According to DFT (r2SCAN), Nb10ReNi (space group I4/mmm, No. 139) has a cell volume V of 411.1 Å³ and a number of formula units Z of 2.

At the r²SCAN+U+rVV10 level, MnH2I5 (space group P1, No. 1) shows a cell volume V of 247.4 Å³ and a number of atoms in the cell of 8.

At the DFT (r2SCAN) level, Sc12C5S7 (space group P2/m, No. 10) shows a cell volume V of 375.4 Å³ and a number of atoms in the cell of 24.

At the DFT (r2SCAN) level, LiVF6 (space group Fm-3m, No. 225) shows a cell volume V (32 atoms) of 433.1 Å³.

According to DFT (r2SCAN), Na3MnPu3S8 (space group R-3m) has a cell volume V (hexagonal axes, 45 atoms) of 1075 Å³ and a volume per atom of 23.88 Å³.

At the optB86b-vdW level, AgBiO2 (space group Pca21, No. 29) shows a cell volume V (16 atoms) of 261.9 Å³.

At the RPBE level, GeSn3O8 (space group P3, No. 143) shows a cell volume V of 280.1 Å³ and a number of formula units Z of 1.

At the DFT (r2SCAN) level, LaNi2Al (space group R-3m, No. 166) shows a cell volume V (hexagonal axes) of 221.3 Å³ and a number of atoms in the cell of 12.

At the DFT (PBEsol) level, InAlPSb (space group P3m1, No. 156) shows a cell volume V (12 atoms) of 324.5 Å³ and a volume per atom of 27.05 Å³.

According to hybrid DFT (HSE06), Pb3ZnSTe3 (space group R3m, No. 160) has a cell volume V (hexagonal axes, 24 atoms) of 885.5 Å³.

According to PET-OMat-S (machine-learned potential), ZnGa2S2Se2 (space group P1, No. 1) has a cell volume V (7 atoms) of 163.6 Å³.

According to hybrid DFT (HSE06), BaPt2Si (space group P63/mmc, No. 194) has a cell volume V (8 atoms) of 182.1 Å³ and a volume per atom of 22.77 Å³.

According to optB86b-vdW, PdPtHfS6 (space group Cm, No. 8) has a cell volume V of 359.5 Å³ and a number of atoms in the cell of 18.

According to EAM (force field), Co5Pt6Cu (space group Cmmm, No. 65) has a cell volume V (Z = 2) of 308.9 Å³.

According to DFT (PBEsol), CoFe4 (space group Fmmm, No. 69) has a cell volume V (20 atoms) of 218.4 Å³.

According to DFT (LDA), MgCd2S2Se (space group Imm2, No. 44) has a cell volume V (Z = 2) of 289.8 Å³ and a volume per atom of 24.15 Å³.